Calculated properties

* Pd2B in Pa-3: r²SCAN shear modulus G 51 GPa, Young's modulus 143 GPa
* AlAgSiS4 in No. 82: r²SCAN shear modulus G 19.6 GPa, Young's modulus 51.2 GPa, lateral contraction ratio ν 0.31, density ρ 3.12 g/cm3, K 43.8 GPa, A^U 1.0
* Ga2Ag6La in No. 123: r²SCAN shear modulus G 25.6 GPa, Young's modulus 70.0 GPa, lateral contraction ratio ν 0.37, density ρ 8.79 g/cm3, K 88.4 GPa, A^U 2.6
* Nb7B6C3 in Cmmm: r²SCAN shear modulus G 214 GPa, Young's modulus 517 GPa
* Na2Sb4O7 in C2/c: r²SCAN shear modulus G 14.2 GPa, Young's modulus 35.4 GPa, lateral contraction ratio ν 0.24, density ρ 4.49 g/cm3, K 19.7 GPa, A^U 2.5 [experiment: density = 4.58 g/cm³]
* Ta4CrSi3 in I4/mcm: r²SCAN shear modulus G 119 GPa, Young's modulus 299 GPa, lateral contraction ratio ν 0.26, density ρ 11.8 g/cm3, K 206 GPa, A^U 0.22
* Y2MgCo2 in Immm: r²SCAN shear modulus G 29.4 GPa, lateral contraction ratio ν 0.30, density ρ 5.26 g/cm3, K 63.5 GPa, A^U 0.37
* Ga2Mg3Sr2 in No. 12: r²SCAN shear modulus G 19.5 GPa, Young's modulus 49.1 GPa, lateral contraction ratio ν 0.26, density ρ 3.39 g/cm3, K 33.4 GPa, A^U 1.4
* TaZr3C4 in No. 221: LDA shear modulus G 202 GPa, Young's modulus 487 GPa
* GaRu5Mg2P2 in No. 127: r²SCAN shear modulus G 94.5 GPa, Young's modulus 243 GPa, lateral contraction ratio ν 0.29, density ρ 7.99 g/cm3, K 189 GPa, A^U 0.09
* Co7Ge8WTe8 in No. 1: r²SCAN shear modulus G 68 GPa, Young's modulus 167 GPa
* Cs4Ga3BTe8 in Cc: r2SCAN+rVV10 shear modulus G 10 GPa, Young's modulus 25 GPa
* sodium iodide in No. 225: r2SCAN+rVV10 shear modulus G 11.0 GPa, Young's modulus 27.7 GPa, lateral contraction ratio ν 0.26, density ρ 3.80 g/cm3, K 18.9 GPa, A^U 0.57 [experiment: shear modulus = 8.4 GPa, Young's modulus = 22 GPa, Poisson's ratio = 0.261 (rock salt, single crystal, 300 K, Hill average of single-crystal constants, resonance), density = 3.667 g/cm³ (cubic, 298 K), bulk modulus = 15 GPa (isothermal, static compression)]
* Pt6Rh2W in No. 136: r²SCAN shear modulus G 112 GPa, Young's modulus 297 GPa, lateral contraction ratio ν 0.32, density ρ 19.3 g/cm3, K 282 GPa, A^U 0.18
* RhNi2Se6 in No. 12: r2SCAN+rVV10 shear modulus G 30.0 GPa, Young's modulus 77.6 GPa, lateral contraction ratio ν 0.29, density ρ 6.91 g/cm3, K 53.6 GPa, A^U 2.6
* PbAs in No. 194: LDA shear modulus G 26 GPa, Young's modulus 68 GPa
* Rb2PtF6 in P-3m1: r²SCAN shear modulus G 15.0 GPa, Young's modulus 38.5 GPa, lateral contraction ratio ν 0.28, density ρ 5.45 g/cm3, K 29.1 GPa, A^U 0.27
* C11H11N3O2S in No. 2: r2SCAN+rVV10 shear modulus G 4.3 GPa, Young's modulus 11.5 GPa, lateral contraction ratio ν 0.35, density ρ 1.54 g/cm3, K 11.9 GPa, A^U 3.4
* B6C in R-3m: r²SCAN shear modulus G 170 GPa, Young's modulus 406 GPa, lateral contraction ratio ν 0.19, density ρ 2.36 g/cm3, K 217 GPa, A^U 0.83
* Sn3TaTi12 in No. 47: r²SCAN shear modulus G 54.4 GPa, Young's modulus 141 GPa, lateral contraction ratio ν 0.30, density ρ 6.42 g/cm3, K 116 GPa, A^U 0.14
* CaPaF6 in Fm-3m: r²SCAN shear modulus G 21 GPa, Young's modulus 56 GPa
* SnNbNi2 in No. 194: r²SCAN shear modulus G 65.8 GPa, Young's modulus 176 GPa, lateral contraction ratio ν 0.34, density ρ 9.20 g/cm3, K 185 GPa, A^U 0.05 [experiment: SnNbNi2 (AlCu2Mn type, Fm-3m): density = 9.34 g/cm³ (powder, X-ray density)]
* Y2MgIr3Si4 in P-4m2: r²SCAN shear modulus G 54.6 GPa, Young's modulus 147 GPa, lateral contraction ratio ν 0.34, density ρ 8.60 g/cm3, K 154 GPa, A^U 0.27
* ZnCdTeSe in No. 160: r2SCAN+rVV10 shear modulus G 19 GPa, Young's modulus 51 GPa